Computed values

With r²SCAN, we obtain for SrNi3Cu2Si3 (Cmcm) a D_calc of 6.08 g cm⁻³, a cohesive energy of the solid of 4.61 eV/atom and a Fermi-level density of states of 0.39 per eV per atom.
With r²SCAN, we obtain for Sb substituting for Ge in Sn2GeSi (P-4m2) (25% Sb) a theoretical HOMO-LUMO gap of 0.000 eV.
With GGA-PBEsol, we obtain for trigonal SrMg2N2 (strontium magnesium nitride) (P-3m1) (biaxially strained by +1.6% in the (0001) plane) a volume per atom of 14.6 Å³ per atom.
Calculations on LiAl(CN2)2 (Pnnm) with r²SCAN+D4 yield a frequency of the lowest-lying optical mode of 51 cm^-1, a highest Γ-point phonon frequency including LO–TO splitting of 2327 cm^-1, a total hyperbolic bandwidth of 551 cm^-1 and an ω_min of the polar optical modes of 64 cm^-1.
Calculations on cubic CsPaO3 (cesium protactinium oxide) (Pm-3m) with r²SCAN yield a D_calc of 7.87 g cm⁻³ and a cohesive energy of the solid of 6.41 eV/atom.
Calculations on orthorhombic Br1 Fe1 O1 (Pmmn) (transition: Néel) with r²SCAN linear response yield a Curie-Weiss temperature from linear response of -807 K.
Calculations on orthorhombic Ba1 Cl1 O2 Sb1 (Cmcm) with r²SCAN yield a D_calc of 5.15 g cm⁻³, a decomposition energy (negative if stable) of -49 meV/atom and a cohesive energy of the solid of 4.64 eV/atom.
With r²SCAN+rVV10, we obtain for orthorhombic F1 O2 Os1 (P2_12_12_1) a maximum altermagnetic spin splitting of 0.14 eV, an average altermagnetic spin splitting of 0.020 eV and an energy of the lowest non-altermagnetic order relative to the lowest altermagnetic order of 78.0 meV per magnetic atom.
With r²SCAN, we obtain for Li3Sb (Fm-3m) (+0.8% biaxial strain in the (001) plane) (remark: doubtful: the differences between the cells may be largely numerical noise or rounding) a m_e* of 0.37 m₀.
With r²SCAN+rVV10, we obtain for orthorhombic Cl6 Hf1 Te6 (Pbcm) a D_calc of 4.88 g cm⁻³, a decomposition energy (negative if stable) of -7 meV/atom and a cohesive energy of the solid of 3.29 eV/atom.
With GGA-PBE, we obtain for tetragonal Al2 As1 Sb1 (P-4m2) (biaxially strained by +1% in the (001) plane) a softest optical mode frequency at q = 0 (negative if unstable) of 82.55 cm^-1.
Calculations on SrOsCdH6 (F-43m) with r²SCAN yield a D_calc of 6.90 g cm⁻³, a decomposition energy (negative if stable) of 37 meV/atom and a cohesive energy of the solid of 3.11 eV/atom.
With r²SCAN, we obtain for monoclinic CuScW2O8 (copper scandium tungsten oxide) (C2/m) a net magnetic moment μ of 0.00 μB/atom.
With PET-OMat-S (machine-learned potential), we obtain for HfZrCSi (P4/mmm) a bulk modulus B of 150 GPa.
Calculations on tetragonal Al1 In2 P1 Sb2 (I-4m2) with GGA-PBEsol yield a second-order elastic constant C33 of 77.19 GPa, a second-order elastic constant C44 of 33.67 GPa, a polycrystalline Poisson's ratio ν (Hill average) of 0.286, an empirical Vickers hardness estimate of 3.985 GPa, a v_L (polycrystal) of 4.210 km/s and a transverse elastic wave velocity in the polycrystal of 2.304 km/s.
Calculations on Ge7C (Cm) with GFN1-xTB (tight binding) yield a density of states within about 0.2 eV of the Fermi energy of 0.150 states/eV per atom.
With SevenNet-0 (machine-learned potential), we obtain for orthorhombic Cu4CoNiSn2 intermetallic (Amm2) (superlattice with 1/1 periodicity) a Voigt–Reuss–Hill shear modulus of 29.77 GPa, an E_VRH of 83.04 GPa and a highest Gamma-point phonon wavenumber of the calculated cell of 224.3 cm^-1.
With r²SCAN, we obtain for LiZr2S4 (P2/m) a net magnetic moment μ of 0.00 μB/atom.
With PET-OMAD-S (machine-learned potential), we obtain for cubic Be2Ge (beryllium germanide) (Fm-3m) a volume per atom of 12.7 Å³ per atom.
With r²SCAN+rVV10, from the optical spectrum, we obtain for tetragonal Li1 Po3 Sr1 (P4/nmm) a plasma frequency of the conduction electrons of 5.85 eV.
Calculations on monoclinic In2 Po2 Te1 (Cc) with r²SCAN+rVV10 yield a D_calc of 6.81 g cm⁻³, a decomposition energy (negative if stable) of 9 meV/atom and a cohesive energy of the solid of 2.85 eV/atom.
Calculations on tetragonal GdIr2Be2 intermetallic (I4/mmm) with r²SCAN yield a D_calc of 12.12 g cm⁻³, a cohesive energy of the solid of 5.88 eV/atom and a Fermi-level density of states of 0.30 per eV per atom.
With GGA-PBEsol, we obtain for zinc-blende BeSe (F-43m) an isotropic average of the lattice thermal conductivity tensor at 300 K of 110.6 W/m·K and an average lattice thermal conductivity of the isotopically pure crystal at 300 K of 267.8 W/m·K.
With r²SCAN, we obtain for monoclinic Li8CeC (lithium cerium carbide) (C2/m) a D_calc of 1.67 g cm⁻³, a decomposition energy (negative if stable) of 39 meV/atom and a cohesive energy of the solid of 2.44 eV/atom.